La3Mg3Ir2Pd (P-62m) by r2SCAN => E<sub>hull</sub> 0.0 meV atom⁻¹, cohesive energy 4.59 eV atom⁻¹, D(E<sub>F</sub>) 0.59 per eV per atom, Sommerfeld constant without mass enhancement 12.51 mJ/(mol K²), theoretical density 7.91 g/cm^3, energy of formation including the spin-orbit interaction -0.651 eV atom⁻¹